With r2SCAN+U, for its lowest face, we obtain for monoclinic strontium manganese oxide (Sr7Mn4O15) (No. 14) an E_surf of 0.99 J m⁻² and a surface ionisation potential (IP) of the facet of 3.83 eV.